Calculated properties

r²SCAN run on IrNi2Sb6 (P-31m) finished: unit-cell volume (Z = 1) = 194.3 Å³
r²SCAN run on Sc₆Ni₅Al (Cmmm, No. 65) finished: conventional cell volume = 390.0 Å³, number of atoms in the cell = 24
rev-vdW-DF2 run on NaTlBr₂Cl₂ (Cm, No. 8) finished: unit cell volume = 340.9 Å³, number of formula units Z = 2
r²SCAN+D3(BJ) run on LiYCl₄ (C2/m, No. 12) finished: cell volume V = 298.7 Å³, number of atoms in the cell = 12
MACE-MPA-0 (machine-learned potential) run on Zn₄TeSe₃ (P4̄3m, No. 215) finished: cell volume = 202.1 Å³, number of formula units Z = 1
GGA-PBEsol run on BaFeCoP₂ (I4̄m2, No. 119) finished: unit-cell volume = 170.8 Å³, number of atoms in the cell = 10
r²SCAN run on Li₂CuH₄ (I4/mmm, No. 139) finished: conventional cell volume = 112.7 Å³, number of formula units Z = 2, volume per atom = 8.050 Å³
r²SCAN run on BaSr₂O₃ (C2/m, No. 12) finished: unit-cell volume = 444.5 Å³, number of formula units Z = 4, volume per atom = 18.52 Å³
WC run on Pb₂SrHf₂O₇ (I4/mmm, No. 139) finished: unit cell volume (24 atoms) = 353.3 Å³
GGA-PBEsol run on CsK (Pm3̄m, No. 221) finished: volume of the conventional unit cell (2 atoms) = 176.9 Å³
HSE12s run on BaVN₃ (Cmcm, No. 63) finished: cell volume V (Z = 4) = 305.4 Å³
r²SCAN+U run on Li₄CoO₄ (P1̄, No. 2) finished: unit cell volume (18 atoms) = 175.5 Å³
r²SCAN run on CaPtP (Pmc2₁, No. 26) finished: unit cell volume = 236.8 Å³, number of formula units Z = 4
MACE-MPA-0+D3(BJ) (machine-learned potential) run on In₄SiGe₃O₁₄ (P1, No. 1) finished: unit cell volume = 282.8 Å³, number of atoms in the cell = 22, volume per atom = 12.86 Å³
PET-OMat-S (machine-learned potential) run on Hf3ZnO (Cmcm) finished: unit-cell volume = 326.4 Å³, number of formula units Z = 4
GGA-PBE run on cubic Laves phase TaCo₂ finished: unit-cell volume = 305.2 Å³, number of atoms in the cell = 24